## GeGa2Te4 (space group R3m)
rev-vdW-DF2 results
unit cell volume (hexagonal axes, 21 atoms): 569.1 Å³

## CuPt-type InGaP2
r2SCANh results
unit cell volume (hexagonal axes, 12 atoms): 274.0 Å³
volume per atom: 22.83 Å³

## In4AsPSb2 (space group Pm)
PBE+D3 results
unit cell volume (8 atoms): 252.2 Å³

## Ag2WTe4 (silver tungsten telluride) (space group I-42m)
r2SCAN+rVV10 results
unit cell volume (Z = 2): 436.4 Å³
volume per atom: 31.17 Å³

## Ta6NiGa2 (space group P-62m)
r2SCAN results
unit cell volume (Z = 1): 148.6 Å³

## silicon monoxide (SiO) (space group Cmcm)
r2SCAN+rVV10 results
unit cell volume (Z = 4): 104.4 Å³

## Mo8Cr (space group I4/mmm)
PBEsol results
unit cell volume (Z = 2): 268.2 Å³

## Bi6Sb4SeS (space group C2/m)
r2SCAN+rVV10 results
unit cell volume: 718.6 Å³
number of formula units Z: 2